Simulation summary

DFT-PBE gives GdMgN2 (R-3m) a maximum local magnetic moment of 6.69 Bohr magnetons, a saturation magnetisation μ_0M_s of 1.32 T, a magnitude of the spin polarisation of the Fermi-level density of states of 100 % and an energy advantage of parallel spin alignment over the best alternative arrangement of 73 meV per magnetic atom.
DFT (r2SCAN) predicts that ZrSb (Cmcm) has a maximum local magnetic moment of 0.08 Bohr magnetons, a saturation magnetisation μ_0M_s of 0.03 T, a magnitude of the spin polarisation of the Fermi-level density of states of 28 % and an energy advantage of parallel spin alignment over the best alternative arrangement of 2 meV per magnetic atom.